First-principles data

According to r²SCAN+U, Ti5Sc2CuO14 [P-1, triclinic] has a shear modulus of 58 GPa and a Young's modulus of 155 GPa.

At the r²SCAN level, InNiPr [P-62m, hexagonal] shows a shear modulus of 25.8 GPa, a Young's modulus of 70.1 GPa, a Poisson ratio of 0.36, a density of 7.99 g/cm³, a hydrostatic bulk modulus of 81.8 GPa and a universal anisotropy index of 1.9.

At the r²SCAN level, ZnHfO3 [R-3c] shows a shear modulus of 89.6 GPa, a Young's modulus of 234 GPa, a Poisson ratio of 0.31, a density of 8.21 g/cm³, a hydrostatic bulk modulus of 197 GPa and a universal anisotropy index of 0.23.

According to r²SCAN, Li2GeTe3 [Cmc21, orthorhombic] has a shear modulus of 9 GPa and a Young's modulus of 25 GPa.

At the r²SCAN level, AlZn2La [Cmcm, orthorhombic] shows a shear modulus of 47.0 GPa, a Young's modulus of 115 GPa, a Poisson ratio of 0.22, a density of 5.97 g/cm³, a hydrostatic bulk modulus of 69.0 GPa and a universal anisotropy index of 0.25.

According to r²SCAN+rVV10, Cd2SnGeAs4 [I-4] has a shear modulus of 27.7 GPa, a Young's modulus of 72.1 GPa, a Poisson ratio of 0.30, a density of 5.62 g/cm³, a hydrostatic bulk modulus of 60.6 GPa and a universal anisotropy index of 0.73.

According to r²SCAN, MoW14V [Cmmm, orthorhombic] has a shear modulus of 153 GPa, a Young's modulus of 394 GPa, a Poisson ratio of 0.29, a density of 18 g/cm³, a hydrostatic bulk modulus of 311 GPa and a universal anisotropy index of 0.04.

At the r²SCAN+rVV10 level, C36 MgNi2 [P63/mmc] shows a shear modulus of 70 GPa and a Young's modulus of 180 GPa.

According to r²SCAN, chalcopyrite silver gallium ditelluride has a shear modulus of 18 GPa and a Young's modulus of 47 GPa.

According to r²SCAN, V6W5Mn [Immm] has a shear modulus of 89.0 GPa, a Young's modulus of 235 GPa, a Poisson ratio of 0.32, a density of 12.5 g/cm³, a hydrostatic bulk modulus of 218 GPa and a universal anisotropy index of 0.31.

According to r²SCAN, BiTi3 [Pm-3n, cubic] has a shear modulus of 54.8 GPa, a Young's modulus of 141 GPa, a Poisson ratio of 0.28, a density of 7.81 g/cm³, a hydrostatic bulk modulus of 109 GPa and a universal anisotropy index of 0.67.

At the r²SCAN+rVV10 level, C16H12FeN8 [C2/c, monoclinic] shows a shear modulus of 5.9 GPa, a Young's modulus of 15.9 GPa, a Poisson ratio of 0.36, a density of 1.60 g/cm³, a hydrostatic bulk modulus of 15.9 GPa and a universal anisotropy index of 2.5.

According to r²SCAN, Sc2GeO5 [C2/c, monoclinic] has a shear modulus of 58 GPa and a Young's modulus of 151 GPa.

According to r²SCAN, AlGaV4N2 [P-6m2, hexagonal] has a shear modulus of 124 GPa, a Young's modulus of 297 GPa, a Poisson ratio of 0.19, a density of 5.86 g/cm³, a hydrostatic bulk modulus of 162 GPa and a universal anisotropy index of 0.10.

According to r²SCAN, Ni3Y2Ge2 [C2/m, monoclinic] has a shear modulus of 49.3 GPa, a Young's modulus of 130 GPa, a Poisson ratio of 0.32, a density of 7.14 g/cm³, a hydrostatic bulk modulus of 117 GPa and a universal anisotropy index of 0.91.

According to r²SCAN+U, BaZnCoF6 [C2/c] has a shear modulus of 21.2 GPa, a Young's modulus of 57.3 GPa, a Poisson ratio of 0.35, a density of 4.46 g/cm³, a hydrostatic bulk modulus of 65.2 GPa and a universal anisotropy index of 1.7.